Calculated properties

r2SCAN+rVV10 gives NiAl2Si (P63/mmc, #194) a unit-cell volume of 110.5 Å³ and a number of atoms in the cell of 8.
r2SCAN+rVV10 gives Zn2MoO7Se (P21, #4) a volume of the unit cell (Z = 2) of 297.0 Å³.